Calculated properties

Calculations on niobium substituting for silicon (Nb_Si) in SiTe2 (silicon ditelluride) (C2/c, #15) (1 of 12 replaced) with r²SCAN+D3(BJ) yield a total spin moment m_s of the cell of 1 μ_B and a largest local magnetic moment (spin contribution) of 0.760 μ_B. With DFT-HSE06, we obtain for the (211) surface of filled skutterudite ThRu4P12 (Ru (out of ThRu2) termination above P, from the bulk band edges) a surface electron affinity χ of 3.71 eV. With DFT-r2SCAN, we obtain for Ca4ZnFe3Si8O24 (P2, #3) a maximum magnetic moment on an individual atom of 3.43 μ_B, a net magnetization of 0.00 T and a ferromagnetic stabilization energy relative to the lowest competing magnetic order of -1 meV per magnetic atom. Calculations on Cs2PaOBr5 (I4mm) with r²SCAN+rVV10 yield a computed direct band gap of 3.10 eV and a computed fundamental gap including spin–orbit effects of 2.88 eV.